First-principles data

| formula | symmetry | system | functional | remark | result |
|---|---|---|---|---|---|
| orthorhombic BaCaMgSbP | No. 36 | C on the Sb site (C$_\text{Sb}$), in the growth that favours it most | r2SCAN+rVV10 with HSE06 band edges | further charges may be stable | E$_{f}$(q = +3, E$_{F}$ = E$_{VBM}$) 2.99 eV; E$_{f}$(q = +2, E$_{F}$ = E$_{VBM}$) 2.67 eV; E$_{f}$(q = +1, E$_{F}$ = E$_{VBM}$) 2.86 eV; E$_{f}$(q = 0, E$_{F}$ = E$_{VBM}$) 2.90 eV; E$_{f}$(q = -1, E$_{F}$ = E$_{VBM}$) 3.68 eV |
| orthorhombic CaGa$_{2}$O$_{4}$ | No. 33 | H interstitial (H$_\text{i}$), in the growth that favours it most | r2SCAN with HSE06 band edges | - | E$_{f}$(q = +1, E$_{F}$ = E$_{VBM}$) -2.32 eV; E$_{f}$(q = -1, E$_{F}$ = E$_{VBM}$) 6.03 eV |
| Ge | - | substitutional Cr (Cr$_\text{Ge}$), in the growth that favours it most | r2SCAN with HSE06 band edges | further charges may be stable | E$_{f}$(q = +1, E$_{F}$ = E$_{VBM}$) 2.79 eV; E$_{f}$(q = 0, E$_{F}$ = E$_{VBM}$) 1.84 eV; E$_{f}$(q = -1, E$_{F}$ = E$_{VBM}$) 2.15 eV; E$_{f}$(q = -2, E$_{F}$ = E$_{VBM}$) 3.00 eV |
| CdSnAsP | I212121 | In on Cd's site, in the growth that favours it most | r2SCAN+rVV10 with HSE06 band edges | - | E$_{f}$(q = +1, E$_{F}$ = E$_{VBM}$) -0.48 eV; E$_{f}$(q = 0, E$_{F}$ = E$_{VBM}$) 0.26 eV |
| Ca2ScSbO6 | P21/c | F on O's site, site 4e at 0.16 0.03 0.26, in the growth that favours it most | r2SCAN with HSE06 band edges | - | E$_{f}$(q = +1, E$_{F}$ = E$_{VBM}$) -2.29 eV; E$_{f}$(q = 0, E$_{F}$ = E$_{VBM}$) 2.31 eV; E$_{f}$(q = -1, E$_{F}$ = E$_{VBM}$) 6.34 eV |
| delta′-SrSiO$_{3}$ | No. 14 | interstitial Si (Si$_\text{i}$), in the growth that favours it most | r2SCAN with HSE06 band edges | - | E$_{f}$(q = -2, E$_{F}$ = E$_{VBM}$) 14.96 eV |
| spinel ZnGa$_{2}$O$_{4}$ | No. 227 | Mg on the Ga site (Mg$_\text{Ga}$), in the growth that favours it most | r2SCAN with HSE06 band edges | further charges may be stable | E$_{f}$(q = 0, E$_{F}$ = E$_{VBM}$) 1.76 eV; E$_{f}$(q = -1, E$_{F}$ = E$_{VBM}$) 2.71 eV |
| Zn3TeSe2 | Cc | F on Se's site, site 4a at 0.39 0.25 0.63, in the growth that favours it most | r2SCAN+rVV10 with HSE06 band edges | - | E$_{f}$(q = +1, E$_{F}$ = E$_{VBM}$) 0.33 eV; E$_{f}$(q = 0, E$_{F}$ = E$_{VBM}$) 2.35 eV; E$_{f}$(q = -1, E$_{F}$ = E$_{VBM}$) 3.35 eV |
| monoclinic Ca$_{4}$Nb$_{2}$O$_{9}$ | No. 14 | Li on the Ca site (Li$_\text{Ca}$), site 4e at 0.38 0.02 0.07, in the growth that favours it most | r2SCAN with HSE06 band edges | - | E$_{f}$(q = +2, E$_{F}$ = E$_{VBM}$) 0.07 eV; E$_{f}$(q = -1, E$_{F}$ = E$_{VBM}$) 2.65 eV |
| orthorhombic Mg$_{2}$GaSbN$_{4}$ | No. 31 | Sb-site vacancy (V$_\text{Sb}$), in equilibrium with the phases into which the crystal would decompose | r2SCAN with HSE06 band edges | - | E$_{f}$(q = +3, E$_{F}$ = E$_{VBM}$) 1.44 eV; E$_{f}$(q = +2, E$_{F}$ = E$_{VBM}$) 2.67 eV; E$_{f}$(q = +1, E$_{F}$ = E$_{VBM}$) 4.15 eV; E$_{f}$(q = -1, E$_{F}$ = E$_{VBM}$) 8.61 eV; E$_{f}$(q = -2, E$_{F}$ = E$_{VBM}$) 11.86 eV; E$_{f}$(q = -3, E$_{F}$ = E$_{VBM}$) 14.68 eV |
| rhombohedral SbAsTeSe$_{2}$ | No. 160 | Te antisite on the Se site (Te$_\text{Se}$), site 3a at 0 0 0.39, in the growth that favours it most | r2SCAN+rVV10 with HSE06 band edges | - | E$_{f}$(q = 0, E$_{F}$ = E$_{VBM}$) 0.04 eV |
| trigonal SrMg$_{2}$As$_{2}$ | No. 164 | interstitial Mg (Mg$_\text{i}$), in the growth that favours it most | r2SCAN+rVV10 with HSE06 band edges | further charges may be stable | E$_{f}$(q = +2, E$_{F}$ = E$_{VBM}$) -1.01 eV; E$_{f}$(q = +1, E$_{F}$ = E$_{VBM}$) 0.38 eV; E$_{f}$(q = 0, E$_{F}$ = E$_{VBM}$) 2.05 eV |
| cubic Cu$_{6}$SnWS$_{8}$ | No. 216 | Mg on the Cu site (Mg$_\text{Cu}$), in the growth that favours it most | r2SCAN with HSE06 band edges | further charges may be stable | E$_{f}$(q = +1, E$_{F}$ = E$_{VBM}$) 0.21 eV; E$_{f}$(q = 0, E$_{F}$ = E$_{VBM}$) 1.28 eV |
| orthorhombic Ga$_{2}$GeO$_{5}$ | No. 63 | Ge antisite on the Ga site (Ge$_\text{Ga}$), in the growth that favours it most | r2SCAN with HSE06 band edges | further charges may be stable | E$_{f}$(q = +1, E$_{F}$ = E$_{VBM}$) -3.12 eV; E$_{f}$(q = -1, E$_{F}$ = E$_{VBM}$) 6.11 eV |
| orthorhombic BiB$_{3}$O$_{6}$ | - | H interstitial (H$_\text{i}$), in the growth that favours it most | r2SCAN with HSE06 band edges | further charges may be stable | E$_{f}$(q = +1, E$_{F}$ = E$_{VBM}$) -1.72 eV; E$_{f}$(q = -1, E$_{F}$ = E$_{VBM}$) 6.76 eV |
| BaBe2Si2O7 | Pmn21 | F on O's site, site 4b at 0.13 0.73 0.86, in the growth that favours it most | r2SCAN with HSE06 band edges | - | E$_{f}$(q = +1, E$_{F}$ = E$_{VBM}$) -3.29 eV; E$_{f}$(q = 0, E$_{F}$ = E$_{VBM}$) 3.10 eV; E$_{f}$(q = -1, E$_{F}$ = E$_{VBM}$) 8.48 eV |
| trigonal Li$_{2}$HfF$_{6}$ | No. 162 | F-site vacancy (V$_\text{F}$), in the growth that favours it most | r2SCAN with HSE06 band edges | further charges may be stable | E$_{f}$(q = +1, E$_{F}$ = E$_{VBM}$) -5.63 eV; E$_{f}$(q = 0, E$_{F}$ = E$_{VBM}$) 1.94 eV; E$_{f}$(q = -1, E$_{F}$ = E$_{VBM}$) 10.78 eV |
| trigonal Pb$_{2}$(BO$_{3}$)Br | No. 150 | B-site vacancy (V$_\text{B}$), in the growth that favours it most | r2SCAN with HSE06 band edges | further charges may be stable | E$_{f}$(q = +2, E$_{F}$ = E$_{VBM}$) 2.00 eV; E$_{f}$(q = +1, E$_{F}$ = E$_{VBM}$) 2.57 eV; E$_{f}$(q = 0, E$_{F}$ = E$_{VBM}$) 3.76 eV; E$_{f}$(q = -1, E$_{F}$ = E$_{VBM}$) 4.95 eV; E$_{f}$(q = -2, E$_{F}$ = E$_{VBM}$) 6.72 eV; E$_{f}$(q = -3, E$_{F}$ = E$_{VBM}$) 8.96 eV |
| monoclinic Ca$_{4}$Ta$_{2}$O$_{9}$ | No. 14 | interstitial Ta (Ta$_\text{i}$), in the growth that favours it most | r2SCAN with HSE06 band edges | - | E$_{f}$(q = +4, E$_{F}$ = E$_{VBM}$) -10.48 eV; E$_{f}$(q = +2, E$_{F}$ = E$_{VBM}$) -1.41 eV; E$_{f}$(q = +1, E$_{F}$ = E$_{VBM}$) 2.91 eV |
| monoclinic ScSe$_{2}$ | No. 12 | I on the Se site (I$_\text{Se}$), site 4i at 0.19 0 0.72, in the growth that favours it most | r2SCAN with HSE06 band edges | - | E$_{f}$(q = +1, E$_{F}$ = E$_{VBM}$) 1.45 eV; E$_{f}$(q = 0, E$_{F}$ = E$_{VBM}$) 2.33 eV |
| MgScGaO4 | Imma | Sc vacancy, in the growth that favours it most | r2SCAN with HSE06 band edges | - | E$_{f}$(q = +2, E$_{F}$ = E$_{VBM}$) 4.05 eV; E$_{f}$(q = +1, E$_{F}$ = E$_{VBM}$) 5.00 eV; E$_{f}$(q = -2, E$_{F}$ = E$_{VBM}$) 8.15 eV; E$_{f}$(q = -3, E$_{F}$ = E$_{VBM}$) 11.03 eV |
| tetragonal BaSr$_{2}$AlO$_{4}$F | No. 140 | Mg on the Al site (Mg$_\text{Al}$), in the growth that favours it most | r2SCAN with HSE06 band edges | further charges may be stable | E$_{f}$(q = 0, E$_{F}$ = E$_{VBM}$) 1.10 eV; E$_{f}$(q = -1, E$_{F}$ = E$_{VBM}$) 2.44 eV |
| AlN | - | B on the Al site (B$_\text{Al}$), in the growth that favours it most | r2SCAN with HSE06 band edges | - | E$_{f}$(q = +1, E$_{F}$ = E$_{VBM}$) 1.92 eV; E$_{f}$(q = 0, E$_{F}$ = E$_{VBM}$) 2.06 eV; E$_{f}$(q = -1, E$_{F}$ = E$_{VBM}$) 8.22 eV |
| cubic Na$_{2}$PtH$_{6}$ | No. 225 | Pt-site vacancy (V$_\text{Pt}$), in equilibrium with the phases into which the crystal would decompose | r2SCAN with HSE06 band edges | - | E$_{f}$(q = +2, E$_{F}$ = E$_{VBM}$) -3.59 eV; E$_{f}$(q = +1, E$_{F}$ = E$_{VBM}$) -0.18 eV; E$_{f}$(q = 0, E$_{F}$ = E$_{VBM}$) 3.26 eV; E$_{f}$(q = -2, E$_{F}$ = E$_{VBM}$) 13.45 eV |
| Mg5Se4S | Immm | S on Se's site, site 4j at 0.5 0 0.1, in the growth that favours it most | r2SCAN with HSE06 band edges | - | E$_{f}$(q = 0, E$_{F}$ = E$_{VBM}$) 0.04 eV |
| orthorhombic HgBeSe$_{2}$ | No. 33 | Li on the Hg site (Li$_\text{Hg}$), in the growth that favours it most | r2SCAN with HSE06 band edges | further charges may be stable | E$_{f}$(q = -1, E$_{F}$ = E$_{VBM}$) 0.85 eV |
| perovskite SrHfS$_{3}$ | No. 62 | H interstitial (H$_\text{i}$), in the growth that favours it most | r2SCAN with HSE06 band edges | - | E$_{f}$(q = +1, E$_{F}$ = E$_{VBM}$) -0.28 eV; E$_{f}$(q = -1, E$_{F}$ = E$_{VBM}$) 4.03 eV |
| Sb2S3 | C2/m | N on S's site, site 4i at 0.29 0 0.37, in the growth that favours it most | r2SCAN+rVV10 with HSE06 band edges | further charges may be stable | E$_{f}$(q = +1, E$_{F}$ = E$_{VBM}$) 2.88 eV; E$_{f}$(q = -1, E$_{F}$ = E$_{VBM}$) 3.07 eV |
| Ti2O(PO4)2 | P-1 | F on O's site, site 2i at 0.25 1.0 0.11, in the growth that favours it most | r2SCAN with HSE06 band edges | further charges may be stable | E$_{f}$(q = +1, E$_{F}$ = E$_{VBM}$) -2.87 eV; E$_{f}$(q = 0, E$_{F}$ = E$_{VBM}$) 0.61 eV |
| monoclinic Li$_{3}$NbO$_{4}$ | No. 13 | C on the O site (C$_\text{O}$), site 4g at 0.27 0.39 0.5, in the growth that favours it most | r2SCAN with HSE06 band edges | further charges may be stable | E$_{f}$(q = -2, E$_{F}$ = E$_{VBM}$) 10.71 eV |
| tetragonal LaOF | - | H interstitial (H$_\text{i}$), in the growth that favours it most | r2SCAN with HSE06 band edges | - | E$_{f}$(q = +1, E$_{F}$ = E$_{VBM}$) -1.42 eV; E$_{f}$(q = 0, E$_{F}$ = E$_{VBM}$) 2.95 eV; E$_{f}$(q = -1, E$_{F}$ = E$_{VBM}$) 5.44 eV |
| orthorhombic In$_{2}$GeS$_{4}$ | No. 62 | S antisite on the In site (S$_\text{In}$), site 4c at 0.07 0.25 0.1, in the growth that favours it most | r2SCAN with HSE06 band edges | further charges may be stable | E$_{f}$(q = +1, E$_{F}$ = E$_{VBM}$) 2.45 eV; E$_{f}$(q = 0, E$_{F}$ = E$_{VBM}$) 3.05 eV; E$_{f}$(q = -1, E$_{F}$ = E$_{VBM}$) 3.50 eV |